Calculated properties

With r2SCAN, we obtain for orthorhombic CaLaRh2Al4 (Amm2, orthorhombic) an electronic density of states at the Fermi level N(E_F) of 0.40 per eV per atom.
With HSE06, we obtain for cubic ZnAs2 (Pa-3, cubic) a calculated band gap of 0.00 eV. When ZnAs2 (P21/c) is measured, the band gap is 0.9 eV (298 K).
With r2SCAN, we obtain for hexagonal MoRu2 (P63/mmc, hexagonal) a 4d-projected electron count per Mo site in the occupied bands of 5.1, an occupied Mo 4d band centre relative to E_F of -2.46 eV, a 4d-projected electron count per Ru site in the occupied bands of 7.1 and an occupied Ru 4d band centre relative to E_F of -3.46 eV.
With r2SCAN+U, we obtain for WO2F (Pc) a rigidity modulus of 70.4 GPa, a Young's modulus E of 160 GPa, a transverse contraction ratio of 0.14, a D_calc of 6.73 g cm⁻³, a bulk modulus of 63.0 GPa and a universal anisotropy of 4.5.
Calculations on a silver vacancy in triclinic Ag3Cu3P2S8 (P1, triclinic) (1a site (0, 0, 0), most favorable growth conditions for the defect) with r2SCAN with HSE06 band edges yield an E_form (E_F at midgap) of -0.52 eV.
With PBEsol, we obtain for Sr2CAs2ClBr (Cm) (-1.5% uniaxial strain along [010], other dimensions held) an E_strain of 0.734 meV atom⁻¹ and a uniaxial stress (tension positive) of -0.558 GPa.
With r2SCAN, we obtain for hexagonal Sc3Ni2IrSn3 (P-62m, hexagonal) a free-carrier plasma frequency of 3.14 eV, a v_F,rms of 4.08 ×10⁵ m/s, a figure of merit ρ_0λ of 21.4 ×10⁻¹⁶ Ω m², a smallest intraband plasma frequency of 1.68 eV, a largest intraband plasma frequency of 4.88 eV and a ρλ product along the best axis of 9.58 ×10⁻¹⁶ Ω m².
Calculations on rhombohedral La3FeBi (R3m, rhombohedral) with r2SCAN+rVV10 yield a total magnetic moment per atom of 0.00 μB/atom.
Calculations on monoclinic SnNb2SbO7F (P21, monoclinic) with HSE06 yield a calculated band gap of 3.58 eV.
With r2SCAN+rVV10 with HSE06 band edges, we obtain for fluorine on the oxygen site in orthorhombic C8H6Cl2O4 (Pnma, orthorhombic) (Wyck. 4c, x/a = 0.36, y/b = 0.25, z/c = 0.57) (remark: further charges may be stable) a number of unpaired spins in charge state 0 of 1.
With MACE-MPA-0 (machine-learned potential), we obtain for triclinic In3Ga3P2Sb3As (P1, triclinic) an E_form of -0.19 eV per atom.
With derived from VASP (r2SCAN) and from the RPA on formation and cohesion (on r2SCAN's orbitals), we obtain for orthorhombic MgNi3O6 (Cmmm, orthorhombic) an absolute difference between the RPA and DFT formation energies of 0.12 eV per atom.